Computed values

| crystal | symmetry | system | method | remark | result |
|---|---|---|---|---|---|
| tetragonal RuMgN<sub>2</sub> | #122 | - | hybrid DFT (HSE06) | - | enthalpy of formation 0.0 eV atom⁻¹ |
| trigonal Lu<sub>2</sub>Ge<sub>2</sub>O<sub>5</sub> | #164 | with the lattice vectors of Sc<sub>2</sub>Ge<sub>2</sub>O<sub>5</sub> | r2SCAN+rVV10 | doubtful: the k-mesh, or the interpolation on it, may be too coarse | lowest photon energy hν with α ≥ 10 μm⁻¹ 2.555 eV |
| tetragonal BiZnK | #129 | - | DFT-PBEsol | - | bulk elastic modulus 22 GPa |
| monoclinic Bi<sub>4</sub>AuRh | #15 | - | r2SCAN+rVV10 | - | plasma frequency ω<sub>p</sub> 3.23 eV; r.m.s. Fermi speed 5.10 ×10⁵ m/s; ρ·λ 26.1 ×10⁻¹⁶ Ω m²; minimum unscreened plasma frequency 2.88 eV; maximum Drude plasma frequency 3.61 eV; ρ<sub>0λ</sub> along the best axis 22.9 ×10⁻¹⁶ Ω m² |
| tetragonal AlGaZnTe<sub>4</sub> | #82 | - | r2SCAN+rVV10 | - | u<sub>rms</sub> of Te along c at 298 K 0.107 Å; rms displacement of Te perpendicular to c at 298 K 0.108 Å |
| triclinic Ta<sub>2</sub>LaSrO<sub>3</sub>N<sub>3</sub> | #1 | - | r2SCAN + spin-orbit coupling | - | undoped conductivity σ divided by scattering time τ at 900 K 0.0025 ×10¹⁸ per Ω m s |
| monoclinic Bi<sub>2</sub>RhCoTi<sub>2</sub> | #6 | - | r2SCAN shifted to the HSE06 gap | - | refractive index (589 nm, nearly ⊥ ab plane) 6.62; refractive index along the b axis at 589 nm 6.96; refractive index at 589 nm for light polarized at 9° to a 7.08 |
| orthorhombic MnAg<sub>2</sub>SiSe<sub>4</sub> | #31 | at a temperature of 300 K | r2SCAN+rVV10 | - | κ<sub>ph</sub> ∥ a 0.57 W m⁻¹ K⁻¹; b-direction phonon thermal conductivity k<sub>ph</sub> 0.39 W m⁻¹ K⁻¹; c-axis phonon thermal conductivity k<sub>ph</sub> 0.49 W m⁻¹ K⁻¹ |
| tetragonal BiLiO<sub>2</sub> | #129 | - | DFT (r2SCAN) | - | mass per unit volume 6.13 g/cc; E<sub>coh</sub> 3.71 eV atom⁻¹ |
| orthorhombic CoCrAs<sub>2</sub> | #31 | - | r2SCAN + spin-orbit coupling | - | spin magnetization 0.65 T |
| Cs2PbClI2Br3 | Fmm2 | - | DFT (r2SCAN) | doubtful: the gap is so narrow that the bands may be crossed or inverted | calculated bandgap energy 0.1 eV |
| PbSi3CGe3 | Pmm2 | - | hybrid DFT (HSE06) | without LO-TO splitting | highest phonon wavenumber at q = 0 (without LO–TO splitting) 763 cm-1 |